| Compound | Space group | System | Method | Remark | Formation energy [eV] |
|---|---|---|---|---|---|
| tetragonal MgZn₂SSe₂ | I4̄m2 | neutral S on the Mg site, supercell size: 54 atoms, reference: pure elements | DFT-r2SCAN | - | 4.78 |
| ordered Zr₀.₂₅Ti₀.₇₅Te₂ | - | neutral Ti-site vacancy in a sheet, supercell size: 36 atoms, reference: pure elements | PET-OMat-S (machine-learned potential) | - | 3.61 |
| Rh2PdSn | I4/mmm | neutral Pd vacancy, 32-atom cell, from the pure elements | SCAN | doubtful: it includes the strain energy of another functional's geometry | 0.99 |
| Ni3Sb4O6F6 | I-43m | neutral F vacancy, F-rich | r2SCAN+U | - | 5.43 |
| trigonal Ta₅NbAs₃P₃ | P3m1 | neutral As-site vacancy (site 2 of 3), supercell size: 36 atoms, reference: pure elements | DFT-HSE06 | doubtful: it includes the strain energy of another functional's geometry | 4.31 |
| hexagonal Ti₃PtC₂ | P6₃/mmc | neutral C-site vacancy, supercell size: 48 atoms, reference: pure elements | MACE-MPA-0 (machine-learned potential) | - | 2.07 |
| trigonal ZrPt₃S₂Se₆ | P3m1 | neutral Pt-site vacancy (site 2 of 3), supercell size: 36 atoms, reference: pure elements | PET-MAD-S 1.6 (machine-learned potential) | doubtful: it includes the strain energy of another functional's geometry | 4.25 |
| monoclinic ordered Sn₀.₂₅Ge₀.₆₂₅Si₀.₁₂₅ | Pm | neutral Ge-site vacancy (site 5 of 5), supercell size: 32 atoms, reference: pure elements | DFT (LDA) | doubtful: it includes the strain energy of another functional's geometry | 2.11 |